formula	symmetry	system	method	(1−/0) CTL above the VBM [eV]	(1−/0) CTL below the CBM [eV]	(3−/2−) CTL above the VBM [eV]	(3−/2−) CTL below the CBM [eV]
ScGa₇N₈	Cm, no. 8	Sc-site vacancy	r2SCAN with HSE06 band edges	1.85	1.54	2.65	0.73